Calculated properties

Within a dielectric-dependent hybrid+SOC, the junction between PbTiO₃ and YScO₃ grown on SrTiO₃(001) is found to have a VBM of PbTiO₃ relative to YScO₃ of 1.17 eV, a calculated band gap E_g of PbTiO₃ of 2.41 eV and a calculated band gap E_g of YScO₃ of 6.84 eV.